First-principles data

* monoclinic KPrPdO₃ (C2/m, no. 12): DFT-r2SCAN mean phonon frequency (K) 136 cm-1, mean phonon frequency (Pr) 138 cm-1, mean phonon frequency (Pd) 192 cm-1, mean phonon frequency (O) 376 cm-1